First-principles data

[r2SCAN+rVV10] Tl2SrTe2 in R-3m: mean Bader basin volume (Tl) = 31.7 Å³, mean Bader basin volume (Sr) = 20.9 Å³, mean Bader basin volume (Te) = 47.9 Å³
[r2SCAN+rVV10] monoclinic AsF6NO2 in C2/m: volume = 12.0 Å³/atom
[HSE06] orthorhombic FNa3O10P2Ti2 in Fmm2: calculated band gap = 5.28 eV
[PBEsol] orthorhombic PdPtTa2 in Cmmm, (001) in-plane biaxial strain of +1%: volume = 16.0 Å³/atom
[r2SCAN] trigonal NiPtSi3 in P-3m1: formation energy = -0.47 eV/atom
[HSE06] orthorhombic O8Ti3W in Immm: volume = 10.6 Å³/atom
[r2SCAN with HSE06 band edges] trigonal O6SnSrTe in P312, vacant Sn site (Vac_Sn): transition level above valence band (+1/0) = 1.72 eV, transition level below conduction band (+1/0) = 2.87 eV, transition level above valence band (0/-1) = 2.62 eV, transition level below conduction band (0/-1) = 1.97 eV, transition level above valence band (-1/-2) = 3.05 eV, transition level below conduction band (-1/-2) = 1.55 eV
[HSE06] tetragonal BeMg3Se4 in I-42m: calculated band gap = 3.75 eV
[r2SCAN] CsBaSb in P63/mmc: bulk modulus = 23 GPa
[r2SCAN] tetragonal GePt2 in I4/mmm: plasma energy = 7.2 eV, root mean square Fermi speed = 1.12 ×10⁶ m/s, coupling weighted logarithmic mean phonon energy = 9.0 meV, coupling weighted root mean square phonon energy = 13 meV, lambda times mean square phonon energy = 48 meV², phonon energy below which half of lambda lies = 8.4 meV
[r2SCAN] tetragonal MnPt in P4/mmm, (110) in-plane biaxial strain of +0.75%: magnetic moment = 0.00 μB/atom
[r2SCAN] VO(PO4) in Cmcm: formation energy = -2.36 eV/atom [experimental value: VO(PO4) (phase not stated): formation enthalpy = -1658.5 kJ/mol (298 K)]